r2SCAN meta-GGA gives the (010) surface plane of MoCr3 (Cmcm) a work function of 4.6 eV.
r2SCAN meta-GGA predicts that the (12-38) surface plane of Mn3Co4Ge (R-3m) has a work function of 4.2 eV.
DFT (PBEsol) predicts that the (001) surface of HfPb (P4/nmm) has a work function of 4.6 eV.
r2SCAN meta-GGA gives the (131) surface plane of La2Pd4Ga3 (Cmce) a work function of 3.7 eV.
r2SCAN meta-GGA gives the (021) surface of ScGe2 (Cmcm) (ending in Ge over Ge and Sc) a work function of 4.7 eV.
r2SCAN meta-GGA gives the (111) surface plane of Sc6Sn2O (Fm-3m) (5.1 Å thick film) a work function of 3.8 eV.
r2SCAN meta-GGA gives the (10-2) surface of Y5Al3C4 (C2/m) a work function of 3.6 eV.
r2SCAN meta-GGA gives the (80-1) surface of LaMg3Zn2 (C2/m) (ending in LaMgZn over Mg4Zn2) a work function of 3.5 eV.